Q: What does r2SCAN+rVV10 give for B1 thorium monocarbide?
A: The density ρ is 10.60 g/cm^3, the decomposition energy ΔEd (compound minus competing phases) is -5 meV per atom, the cohesive energy Ec is 7.46 eV/atom and the N(EF) is 0.41 per eV per atom.
In experiments on ThC (Fm-3m), the density is 10.65 g/cm³ (given as specific gravity) and the cohesive energy is 1435 kJ/mol, or 7.436 eV per atom (heats of formation).

Task: estimate the PBEsol+DMFT result for CuSiO3 in Pmma (+1% biaxial strain in the (001) plane, other dimensions held) (remark: not the ground state).
Answer: largest long-lived d-shell local moment in the paramagnetic state 0.858 μB and maximum short-time (τ = 0) d-shell moment 0.938 μB

Task: estimate the r2SCAN meta-GGA result for Sc3NiCu2Zn3 in P-62m.
Answer: C_abs/V of a small sphere in water (400–700 nm) 20 μm²/μm³ and C_abs/V of a small sphere in water (700–1350 nm) 6.5 μm²/μm³

Q: What does r2SCAN meta-GGA give for tetragonal Au₄Sc₄La₅ in I4/m, No. 87 (remark: metallic, and in good metals electrons carry most of the heat)?
A: The bulk-to-shear modulus ratio is 2.95, the vl is 3.08 km s⁻¹, the shear-wave speed cs is 1.49 km s⁻¹, the average speed of sound is 1.67 km s⁻¹, the TD is 166 K and the κ_min is 0.37 W/m·K.

Q: What does r2SCAN meta-GGA give for tetragonal PtIr₃La₂Si₄ in P4̄m2, No. 115?
A: The interband imaginary permittivity ε″ at 3 eV is 11 and the interband imaginary permittivity ε″ at 5 eV is 9.1.

Q: What does r2SCAN meta-GGA give for tetragonal NiMgLa₂ in P4/mmm, No. 123?
A: The plasma frequency ωp is 3.93 eV, the RMS Fermi velocity is 4.70 ×10⁵ m/s, the product of resistivity and mean free path is 15.8 ×10⁻¹⁶ Ω m², the smallest intraband plasma frequency is 3.30 eV, the maximum Drude plasma frequency is 4.21 eV and the resistivity × MFP along the best axis is 13.6 ×10⁻¹⁶ Ω m².

Q: What does r2SCAN meta-GGA give for rhombohedral SnIn₃Na₃S₈ in R3̄m, No. 166?
A: The number of 5s electrons per indium atom in filled states is 0.9, the centroid of the occupied In 5s PDOS (E_VBM = 0) is -5.52 eV, the number of 5p electrons per indium atom in filled states is 1.5, the number of 5s electrons per tin atom in filled states is 1.1, the centroid of the occupied Sn 5s PDOS (E_VBM = 0) is -7.16 eV and the number of 5p electrons per tin atom in filled states is 2.0.

Task: estimate the r2SCAN meta-GGA result for Mg6In5 in Cmmm.
Answer: calculated electronic band gap 0.0 eV

Task: estimate the r2SCAN+rVV10 result for monoclinic C₈H₁₈Si₂ in P2₁/c, No. 14.
Answer: C46 -2.2 GPa

Q: What does r2SCAN meta-GGA give for tetragonal ThCe₄N₅ in I4/m, No. 87?
A: The volume per atom is 17 Å³/atom.

Task: estimate the r2SCAN meta-GGA result for Pt on the Pd site in cubic Pd₂P in Fm3̄m, No. 225 (1 in 16).
Answer: energy of substitution 0.1 eV

Task: estimate the r2SCAN meta-GGA result for tetragonal Au₂BaO₄ in I4₁/a, No. 88 (at 600 K).
Answer: phonon frequency below which 50% of the heat is carried 47 cm^-1 and phonon frequency below which 90% of the heat is carried 111 cm^-1

Q: What does r2SCAN meta-GGA give for tetragonal Pt₂MnMg in I4/mmm, No. 139?
A: The orbital-resolved DOS at EF for Mn 3d (eV⁻¹ per Mn atom) is 0.13 and the orbital-resolved DOS at EF for Pt 5d (eV⁻¹ per Pt atom) is 0.084.

Task: estimate the r2SCAN meta-GGA result for Ca2Cu3Si in Cm.
Answer: rigidity modulus 34.4 GPa, E-modulus 87.6 GPa, transverse contraction ratio 0.27, density ρ 4.52 g/cm^3, B 62.5 GPa and universal anisotropy 0.59

Q: What does r2SCAN meta-GGA give for monoclinic ZrPa₂Sr₃N₆ in C2/m, No. 12?
A: The interband imaginary permittivity ε″ at 0.5 eV is 11, the interband imaginary permittivity ε″ at 0.75 eV is 6.3, the interband imaginary permittivity ε″ at 1 eV is 8.3, the interband imaginary permittivity ε″ at 1.25 eV is 4.8, the interband imaginary permittivity ε″ at 1.5 eV is 3.3 and the interband imaginary permittivity ε″ at 2 eV is 2.6.

Task: estimate the r2SCAN with HSE06 band edges result for Mo on V's site in Ca2VO4Cl in Pbcm.
Answer: emission bandwidth at 300 K for hole capture by a center of charge 0 0.73 eV

Task: estimate the DFT (PBEsol) result for tetragonal ULi₃O₄ in I4/mmm, No. 139 (+3% uniaxial strain along [100], other dimensions held).
Answer: largest on-site spin moment 0.781 μB, strain energy 6.194 meV per atom and axial stress under uniaxial loading (tensile positive) 6.075 GPa

Task: estimate the r2SCAN meta-GGA result for WMoRh in I4mm (remark: metallic, and in good metals electrons carry most of the heat).
Answer: bulk-to-shear modulus ratio 4.22, vl 5.26 km s⁻¹, shear-wave speed cs 2.23 km s⁻¹, average speed of sound 2.52 km s⁻¹, TD 304 K and κ_min 0.89 W/m·K

Q: What does r2SCAN+U give for orthorhombic WNbO₄ in Cmmm, No. 65?
A: The b-axis hole mass mh,b is 0.82 mₑ, the mh* (∥ a) is 2.0 mₑ and the hole effective mass along c is 3.3 mₑ.

Q: What does r2SCAN meta-GGA give for SrSiF in R-3m?
A: The bulk-to-shear modulus ratio is 1.54, the vl is 5.80 km s⁻¹, the shear-wave speed cs is 3.42 km s⁻¹, the average speed of sound is 3.79 km s⁻¹, the TD is 411 K and the κ_min is 0.93 W/m·K.

Task: estimate the r2SCAN meta-GGA result for Li2Mg3PuO6 in C2/m.
Answer: closest Mg–O contact distance 2.08 Å, closest Pu–O contact distance 2.20 Å and closest Li–O contact distance 2.21 Å

Task: estimate the r2SCAN meta-GGA result for monoclinic ordered Sc₃AsTe₁.₅Se₀.₅ in C2/m, No. 12.
Answer: plasma frequency ωp 2.97 eV, RMS Fermi velocity 4.03 ×10⁵ m/s, product of resistivity and mean free path 23.8 ×10⁻¹⁶ Ω m², smallest intraband plasma frequency 2.13 eV, maximum Drude plasma frequency 3.45 eV and resistivity × MFP along the best axis 18.2 ×10⁻¹⁶ Ω m²

Q: What does HSE06+D3 give for zinc-blende beryllium sulfide?
A: The calculated electronic band gap is 4.0 eV.
Measurements on BeS (F-43m) find a band gap of 5.5 eV.

Q: What does r2SCAN meta-GGA give for cubic Fe₂V₄N in Fd3̄m, No. 227?
A: The net magnetic moment μ is 0.6 μB/atom.